DFT-r2SCAN predicts that ZrGe3 (space group Pmma) has a conventional cell volume of 458.6 Å³ and a number of formula units Z of 6.
DFT-HSE06 gives Au2ZnGeS3Te (space group Cm, #8) a volume of the conventional unit cell of 379.5 Å³ and a number of atoms in the cell of 16.